DFT results

formula, space group, theory, result
Ge(CN2)2, P-4n2, r²SCAN, conventional cell volume (14 atoms) 229.9 Å³
Hf2N2AtBr, C2/c, r²SCAN+D3(BJ), conventional cell volume 566.8 Å³; number of formula units Z 4
CsRbAs2F8, C2, GGA-PBEsol, conventional cell volume 481.8 Å³; number of formula units Z 2
PbGeSSe, Pmm2, GGA-PBE, conventional cell volume 106.8 Å³; number of atoms in the cell 4
K5RbAu4BrCl, Imm2, GGA-PBEsol, conventional cell volume 708.2 Å³; number of formula units Z 2
NbTa, P4/mmm, GGA-PBE, conventional cell volume 36.99 Å³; number of atoms in the cell 2; volume per atom 18.50 Å³
γ-zirconium monohydride, -, PET-MAD-S 1.6 (machine-learned potential), conventional cell volume 52.63 Å³; number of formula units Z 2
KSrScSi2O7, P21/c, r²SCAN, conventional cell volume 629.3 Å³; number of atoms in the cell 48; volume per atom 13.11 Å³
Th3Sc3Zr4Pt7Au3Pb7Sn3, R3m, r²SCAN+rVV10, conventional cell volume (hexagonal axes) 2129 Å³; number of formula units Z 3; volume per atom 23.66 Å³
lithium hexafluorophosphate, R-3, GGA-PBEsol, conventional cell volume (hexagonal axes) 265.1 Å³; number of atoms in the cell 24
ScPtAs, F-43m, r²SCAN, conventional cell volume 230.5 Å³; number of atoms in the cell 12; volume per atom 19.21 Å³
Hf2PtPb, P4/mmm, GGA-PBEsol, conventional cell volume (4 atoms) 78.07 Å³